According to DFT (r2SCAN), La2FeGa2Ge4 [I4/mmm] has a quadrupole coupling size (Ge) of 19.7 MHz and a highest NQR line (Ge) of 3.28 MHz. At the DFT (r2SCAN) level, Cu$_2$HgMnSe$_4$ [#121] shows an electrons per atom (filled shells, Cu 3d) of 9.6, a band centre from the Fermi level (filled shells, Cu 3d) of -2.25 eV, an electrons per atom (filled shells, Hg 5d) of 9.9, a band centre from the Fermi level (filled shells, Hg 5d) of -6.74 eV, an electrons per atom (filled shells, Mn 3d) of 5.3 and a band centre from the Fermi level (filled shells, Mn 3d) of -2.90 eV. According to r²SCAN+rVV10 with HSE06 band edges, the AlSb (110)/BeO (11-20) heterojunction has a valence offset (film less substrate) of 4.24 eV and a conduction offset (film less substrate) of -3.81 eV. At the r²SCAN+rVV10 level, Sc$_4$SnBiTe$_2$ [#10] shows a resistivity times mean free path along worst axis of 26.7 ×10⁻¹⁶ Ω m².